{"compound": "MgNi2Ge", "space_group": "#225", "method": "DFT-r2SCAN", "unit cell volume [Å³]": 199.4, "number of formula units Z": 4}
{"compound": "SiGe", "space_group": "Imm2", "method": "CHGNet 0.3.0 (machine-learned potential)", "unit cell volume [Å³]": 354.3, "number of formula units Z": 8, "volume per atom [Å³]": 22.14}
{"compound": "Ge2SSe3", "space_group": "#5", "method": "DFT-PBE", "unit cell volume [Å³]": 343.8, "number of formula units Z": 2}
{"compound": "Mg4TiSnO8", "space_group": "#2", "method": "rigid-ion Morse (force field)", "unit cell volume (14 atoms) [Å³]": 172.5, "volume per atom [Å³]": 12.32}
{"compound": "Lu2Ni2Al", "space_group": "#71", "method": "DFT-PBEsol", "unit cell volume [Å³]": 171.4, "number of formula units Z": 2}
{"compound": "Mg2CdHg4Te7", "space_group": "#160", "method": "PET-OMat-S+D3(BJ) (machine-learned potential)", "unit cell volume (hexagonal axes) [Å³]": 1447, "number of atoms in the cell": 42}
{"compound": "La6Zn2O6Te2Se3", "space_group": "Imm2", "method": "DFT-r2SCAN", "unit cell volume (Z = 2) [Å³]": 835.2}
{"compound": "RuAg", "space_group": "#51", "method": "DFT-r2SCAN", "unit cell volume [Å³]": 62.48, "number of formula units Z": 2, "volume per atom [Å³]": 15.62}